First-principles data

Formula & Space group & Method & Result \\
\hline
Cu4O(PO4)2 & Pnma & DFT-r2SCAN & conventional cell volume 681.0 Å³; number of formula units Z 4; volume per atom 11.35 Å³ \\
hexagonal Zn$_{5}$Si & P-62m, no. 189 & DFT-r2SCAN & conventional cell volume 89.25 Å³; number of formula units Z 1 \\